Computed values

According to r²SCAN, the (101) surface of MnFe2Ge2 (Pmma) (ending in half a plane of Ge over Ge and Fe) has a work function of 4.68 eV.
According to r²SCAN, RuPt2 (Immm, no. 71) (remark: metallic, and in good metals electrons carry most of the heat) has a ratio of bulk to shear moduli (K/G) of 2.42, a longitudinal sound velocity of 4.76 km/s, a transverse sound velocity of 2.46 km/s, an average speed of sound of 2.75 km/s, a Debye temperature T_D of 334 K and a κ_ph,min of 0.89 W/(m·K).
At the r²SCAN level, the (110) facet of Na4GaI5 (C2/m, no. 12) (8.6 Å film) shows a calculated E_g^dir of 3.473 eV.
According to r²SCAN, Ag3Mg2O3 (R-3m) has an avg. imaginary dielectric constant from band-to-band transitions (800–2500 nm) of 10.7, an average C_abs/V of a small sphere in water (λ = 700–1350 nm) of 7.3 μm² per μm³ and an average C_abs/V of a small sphere in water (λ = 400–700 nm) of 32.5 μm² per μm³.
According to r²SCAN, CaRhPdSn2 (P4/nmm, no. 129) has an optical absorption per unit volume of a small spherical particle in water between 400 and 700 nm of 27 μm²/μm³ and an optical absorption per unit volume of a small spherical particle in water between 700 and 1350 nm of 4.7 μm²/μm³.
At the r2SCAN+U level, KHg2Np3Cl12 (C2/m, no. 12) shows a calculated VBM–CBM gap of 0.36 eV.
According to r²SCAN, Rh2CuSn2 (Pmma, no. 51) (remark: metallic, and in good metals electrons carry most of the heat) has a ratio of bulk to shear moduli (K/G) of 3.60, a longitudinal sound velocity of 4.67 km/s, a transverse sound velocity of 2.10 km/s, an average speed of sound of 2.37 km/s, a Debye temperature T_D of 274 K and a κ_ph,min of 0.74 W/(m·K).
At the r²SCAN level, Ca2Ni2Si (Fdd2, no. 43) shows a Fermi-level density of states of 0.38 per eV per atom.
At the DFT-LDA level, Bi3SbSe8 (P1, no. 1) (remark: doubtful: it includes the strain energy of another functional's geometry) shows a formation energy from the elements of -0.22 eV/atom.
According to r2SCAN shifted to the HSE06 gap, BaTiO3 (P6_3/mmc, no. 194) has a direct absorption onset at α = 1 μm⁻¹ of 3.73 eV, a calculated excess of the optical onset over the energy gap of 0.41 eV, a direct absorption onset at α = 10 μm⁻¹ of 4.26 eV, an optical absorption coefficient for vertical transitions at a wavelength of 589 nm of 0.00 per μm and a maximum theoretical PV efficiency for a 0.5-micrometer-thick absorber (direct absorption only) of 0.6 %.
According to r2SCAN+SOC, Sr2MgZn (P4mm) has a formation energy from the elements of -0.03 eV/atom.
At the r2SCAN shifted to the HSE06 gap level, YPdF7 (P2_1/c, no. 14) shows a direct absorption onset at α = 1 μm⁻¹ of 4.27 eV, a calculated excess of the optical onset over the energy gap of 0.15 eV, a direct absorption onset at α = 10 μm⁻¹ of 4.60 eV, an optical absorption coefficient for vertical transitions at a wavelength of 589 nm of 0.00 per μm and a maximum theoretical PV efficiency for a 0.5-micrometer-thick absorber (direct absorption only) of 0.0 %.
At the r2SCAN+rVV10 level, Te7O6F30 (R-3, no. 148) shows an average volume per atom of 13.2 Å^3/atom.
At the DFT-LDA level, Cs2TlVSe4 (I-42m, no. 121) (-0.75% uniaxial strain along [110]) shows an average volume per atom of 31.9 Å^3/atom.
According to GGA-PBEsol, CdY2Ag (P4/mmm) (-1.2% biaxial strain in the (001) plane) (remark: doubtful: differences from other cells or methods may come from unequal k-meshes, smearings or other settings) has a lowest optical phonon frequency at Γ (imaginary shown as negative) of 82.63 cm^-1.
According to r2SCAN+U, CsCrF3 (I4/mcm, no. 140) has a largest sphere-integrated spin magnetic moment of 3.07 μ_B and a total energy of the lowest non-AM ordering minus that of the lowest AM ordering of -20 meV per magnetic atom.
At the r²SCAN level, Mg3Ni2Si3 (Cmcm, no. 63) shows a product of resistivity and electron mean free path along the least favourable axis of 18.1 ×10⁻¹⁶ Ω m².
At the r2SCAN+rVV10 level, Ba2InAlSe5 (Cmc2_1, no. 36) shows a Ba-projected mean phonon frequency of 88 cm^-1, an In-projected mean phonon frequency of 107 cm^-1, an Al-projected mean phonon frequency of 297 cm^-1 and a Se-projected mean phonon frequency of 129 cm^-1.
At the r²SCAN level, AgAlGeO4 (I-4, no. 82) shows a k²_max (thickness-shear mode) of 5.5 %, a maximum e_31,f of 0.43 C m⁻² and a maximum harvesting FOM (e_31,f)²/(ε_0ε_r) of 3.0 GPa.
At the HSE level, silicon-site niobium (Nb_{Si}) in X1-La2SiO5 (1 in 4) shows a lattice constant a of 9.386 angstrom, a cell parameter along the b axis of 7.721 angstrom, a c-axis lattice parameter of 6.982 angstrom, an avg. dopant–NN distance (4 neighbors) of 1.891 angstrom and an atomic volume change ΔΩ/Ω_0 of 2.571 %.
At the PET-OMAD-S+D3(BJ) (machine-learned potential) level, an isolated sheet of Sb6STe8 (Cm, no. 8) (2 layers) shows an energy of cleavage of 0.78 J/m².
According to r2SCAN+rVV10, PtVTe5 (Cmcm, no. 63) has a D(E_F) with spin-orbit interaction of 0.38 per eV per atom.
According to r2SCAN+U+rVV10, Mn3F8·12H2O (P-1, no. 2) has an energy above the ground-state hull of 0.0 meV per atom and a ρ of 2.16 g/cc.
According to r2SCAN+DMFT at 600 K with a fixed double counting, CoPdGe (Cmcm, no. 63) (double counting: fixed, bands: r2scan, kelvin: 600) has a spectral weight on magnetic ions normalised to the total at the poorer edge of the DMFT energy gap, assigned 0 if there is no gap or a broad band sets it of 0.00 %.